Computed values

amorphous Hf2Ta2O9 on 4H-SiC was studied in r²SCAN with hybrid band edges (remark: a learned potential made the glass), where its ΔE_v (barrier for holes from the semiconductor into the insulator) equals 2.21 eV.
largely disordered PbRu on an a-HfO2 substrate, with 7 O/nm² at the interface was studied in r²SCAN with HSE06 band edges (remark: a learned potential made the glass; doubtful), where its Φ_Bp equals 3.019 eV.
a-Zn0.6Ta0.4O1.6/GaN was studied in r²SCAN with hybrid band edges (remark: a learned potential made the glass), where its ΔE_v (barrier for holes from the semiconductor into the insulator) equals 0.957 eV.
AuPt on an a-SiO2 substrate was studied in r²SCAN with HSE06 band edges (remark: a learned potential made the glass; doubtful), where its Φ_Bp equals 4.198 eV.
Within r²SCAN with HSE06 band edges, Be3Ru on an a-Al2O3 substrate (remark: a learned potential made the glass; doubtful) is found to have a Φ_Bp of 4.52 eV.
Within r²SCAN with HSE06 band edges, V3Al on amorphous HfO2 (remark: a learned potential made the glass; doubtful) is found to have a Φ_Bp of 4.163 eV.
crystalline Mo3Pt on an a-HfO2 substrate, with 7 O/nm² at the interface was studied in r²SCAN with HSE06 band edges (remark: a learned potential made the glass; doubtful), where its Φ_Bp equals 3.048 eV.
Within r²SCAN with HSE06 band edges, Nb3Mo on an a-Al2O3 substrate (remark: a learned potential made the glass; doubtful) is found to have a Φ_Bp of 4.535 eV.
NbV on an a-Al2O3 substrate was studied in r²SCAN with HSE06 band edges (remark: a learned potential made the glass; doubtful), where its Φ_Bp equals 4.651 eV.
Within r²SCAN with hybrid band edges, a-Nb2Si2O9/InGaSb2 (remark: a learned potential made the glass; this method failed its lab check) is found to have a ΔE_v (barrier for holes from the semiconductor into the insulator) of 4.547 eV.
Within r²SCAN+rVV10 with HSE06 band edges, rhombohedral Ba2BiSbO6(10-14) covered by cubic Ba3SnO(110) (remark: this method failed a lab check: a barrier's change between two metals on one substrate) is found to have a Φ_Bp of 2.38 eV.
a-Si0.7Ta0.3O1.84N0.2/GaN was studied in r²SCAN with hybrid band edges (remark: a learned potential made the glass), where its ΔE_v (barrier for holes from the semiconductor into the insulator) equals 1.07 eV.